{"compound": "Ni4GeSi3", "space_group": "No. 11", "method": "r²SCAN", "ε_2 at 3 eV excluding the intraband (Drude) term": 13, "ε_2 at 5 eV excluding the intraband (Drude) term": 15}
{"compound": "amorphous Zr87Y13 oxide", "method": "r2SCAN with HSE06's shift", "remark": "a learned potential made the glass", "calculated Tauc band gap [eV]": 5.104, "n at 633 nm": 2.178}